DFT results

HSE06 hybrid DFT run on wurtzite GaN [P63mc], Zn on Ga's site next to a vacancy of Ga (remark: Zn_Ga–v_Ga(0) can rearrange into a lower defect; the host may rearrange around Zn_Ga–v_Ga(0); Zn_Ga–v_Ga can rearrange into a lower defect) finished: binding energy (positive if they attract) (between neutral defects) = 1.22 eV
PBE0 run on monoclinic HfO2 [P2_1/c], Ti-on-Hf substitution next to a N-on-O substitution finished: binding energy (positive if they attract) (N_O(+2) + Ti_Hf(0) → N_O–Ti_Hf(+2)) = 0.74 eV, binding energy (positive if they attract) (N_O(-1) + Ti_Hf(0) → N_O–Ti_Hf(-1)) = 0.17 eV, binding energy (positive if they attract) (N_O(-1) + Ti_Hf(-1) → N_O–Ti_Hf(-2)) = -0.35 eV, binding energy (positive if they attract) (N_O(-1) + Ti_Hf(-2) → N_O–Ti_Hf(-3)) = -0.64 eV